Computed values

Formula; Symmetry; Method; Result
tetragonal AgMgZr; P4/nmm, tetragonal; LDA; "unit cell volume (Z = 2) 115.7 Å³; volume per atom 19.28 Å³"
orthorhombic Ba2Pt3; Cmce, orthorhombic; r2SCAN; volume of the unit cell (20 atoms) 504.8 Å³
bronze-phase O2Ti; -; r2SCAN; unit cell volume (24 atoms) 286.8 Å³
tetragonal B2CLaNi2; I4/mmm, tetragonal; PBEsol; "unit cell volume 136.5 Å³; number of atoms in the cell 12"